Rb2Se2 (space group P-62m, hexagonal) was studied in DFT-r2SCAN (remark: signs depend on the cell's orientation), where its SHG tensor component d11 equals 0.34 pm/V. LiGaRh4O8 (space group F-43m, cubic) was studied in DFT-r2SCAN (remark: signs depend on the cell's orientation), where its SHG tensor component d14 equals 5.20 pm/V.